Calculated properties

PBEsol+DMFT gives As1 Pd1 S4 V2 (space group P-3m1, #164) a γ of 11.272 mJ/(mol K²).